compound  space group  functional  result
Zr2Ti2PbP  I4mm  MACE-MPA-0 (machine-learned potential)  cell volume 229.0 Å³; number of atoms in the cell 12
Mg$_{2}$AgCl$_{5}$  Cmcm  PET-MAD-S 1.6 (machine-learned potential)  cell volume (Z = 4) 733.7 Å³
Pd$_{2}$HfTe$_{3}$  P2$_{1}$/m  r2SCAN+rVV10  cell volume (12 atoms) 305.9 Å³
GaAl$_{2}$N$_{3}$  Cmc2$_{1}$  GGA-PBEsol  cell volume (Z = 4) 258.4 Å³
Li$_{2}$RhGa  F$\bar{4}$3m  optB88-vdW  cell volume 217.6 Å³; number of formula units Z 4; volume per atom 13.60 Å³
CaNi3CuB  P6/mmm  SevenNet-0 (machine-learned potential)  cell volume 155.5 Å³; number of atoms in the cell 12
KRhSe$_{2}$  R3m  HSE06  cell volume (hexagonal axes, Z = 3) 274.5 Å³; volume per atom 22.87 Å³
Fe$_{6}$AlGe  P4/mmm  r²SCAN  cell volume 97.04 Å³; number of formula units Z 1